r2SCAN predicts that Eu3Bi2 (P-3m1) has a cell volume V (Z = 1) of 188.1 Å³. PBE gives Co7Zn5C3 (Pmma) a cell volume (30 atoms) of 314.1 Å³ and a volume per atom of 10.47 Å³. PBE gives InAlAsSb (P3m1) a conventional cell volume (4 atoms) of 118.8 Å³ and a volume per atom of 29.71 Å³. r2SCAN+rVV10 predicts that Mo2IrNiGe2 (P-4m2) has a unit-cell volume of 85.90 Å³ and a number of formula units Z of 1. PET-OMat-S (machine-learned potential) predicts that Hf2Pt3Si4 (P-3m1) has a unit cell volume of 165.2 Å³, a number of atoms in the cell of 9 and a volume per atom of 18.35 Å³. r2SCAN+rVV10 gives CuTiSbS4 (P4_122) a unit cell volume of 554.4 Å³ and a number of formula units Z of 4. LDA predicts that HfMoGa (I4mm) has a unit cell volume of 98.32 Å³, a number of formula units Z of 2 and a volume per atom of 16.39 Å³. r2SCAN predicts that GdAu6Si2 (P4/mmm) has a volume of the conventional unit cell of 163.0 Å³, a number of atoms in the cell of 9 and a volume per atom of 18.12 Å³. r2SCAN gives monoclinic calcium acetylide-III a unit cell volume of 193.8 Å³ and a number of formula units Z of 4. r2SCAN predicts that FeIn (P6/mmm) has a volume of the conventional unit cell (Z = 3) of 111.4 Å³. MACE-MPA-0 (machine-learned potential) predicts that Fe4Pd3Pt2 (Imm2) has a unit-cell volume of 256.5 Å³, a number of atoms in the cell of 18 and a volume per atom of 14.25 Å³. r2SCAN gives V2Fe (P-3m1) a cell volume V of 71.65 Å³, a number of formula units Z of 2 and a volume per atom of 11.94 Å³.